First-principles data

Crystal	Space group	Case	Method	Result	experiment
FeSi₂S₅	C222₁, #20	-	DFT-r2SCAN	density 2.65 g/cm³; energy above competing phases 33 meV/atom; cohesive energy 4.27 eV/atom	-
Nb₂WO₈	Cm, #8	NM calculation	DFT-r2SCAN	density 5.31 g/cm³; cohesive energy 6.59 eV/atom	-
LiInSe2	R-3m	-	r2SCAN+rVV10	density 5.45 g/cm³; energy above competing phases 36 meV/atom; cohesive energy 3.41 eV/atom	LiInSe2 (orthorhombic, Pna21): density = 4.47 g/cm³
Li4Ta5Os4Al3	I-42m	-	DFT-PBE	density 12.21 g/cm³; energy above competing phases 6 meV/atom; cohesive energy 6.03 eV/atom; states at Fermi level 0.62 per eV per atom	-
half-Heusler TaRuSb	-	-	DFT-r2SCAN	density 11.51 g/cm³; energy above competing phases -150 meV/atom; cohesive energy 6.06 eV/atom	-
La₂SnO₂S₃	Pnma, #62	-	DFT-r2SCAN	density 5.24 g/cm³; energy above competing phases -26 meV/atom; cohesive energy 5.58 eV/atom	La2SnO2S3 (orthorhombic): density = 5.37 g/cm³ (single crystal, calculated from lattice parameters)
Li₃Ni₂In₃O₈	C2, #5	-	r2SCAN+U	density 6.15 g/cm³; energy above competing phases 27 meV/atom	-
MoO₃·H₂O	Cmc2₁, #36	-	r2SCAN+rVV10	density 3.77 g/cm³; energy above competing phases 0 meV/atom; cohesive energy 4.81 eV/atom	H2MoO4 (phase not stated): density = 3.112 g/cm³
LaRh3ZnSi	P-6m2	-	DFT-r2SCAN	density 8.86 g/cm³; cohesive energy 5.26 eV/atom; states at Fermi level 0.533 per eV per atom	-
Sr4Re7O28Cl	P1	-	DFT-r2SCAN	density 4.53 g/cm³; energy above competing phases 24 meV/atom; cohesive energy 5.71 eV/atom	-
LiYbBi	P6₃mc, #186	-	r2SCAN+rVV10	density 8.76 g/cm³; energy above competing phases 9 meV/atom; cohesive energy 3.02 eV/atom; states at Fermi level 0.22 per eV per atom	-
RbFeF₄ (rubidium tetrafluoroferrate(III))	P4/mmm, #123	-	DFT-r2SCAN	density 3.74 g/cm³; energy above competing phases 14 meV/atom; cohesive energy 4.29 eV/atom	-
CaMgGe₂N₄	I4̄, #82	-	DFT-r2SCAN	density 4.43 g/cm³; energy above competing phases 66 meV/atom; cohesive energy 4.54 eV/atom	-
Sr₄Sb₂O	I4mm, #107	-	r2SCAN+rVV10	density 4.78 g/cm³; energy above competing phases -78 meV/atom; cohesive energy 4.16 eV/atom	-
MgCd3Te4	Cm	-	DFT-PBEsol	density 5.318 g/cm³; mean distance to the nearest neighbour 2.800 Å; lattice constant a 16.96 Å; lattice constant b 4.584 Å; lattice constant c 7.920 Å; β of the conventional cell 117.8 °	-
Cs₂MnPdCl₆	R3̄m, #166	-	r2SCAN+U+rVV10	density 4.15 g/cm³; energy above competing phases 6 meV/atom	-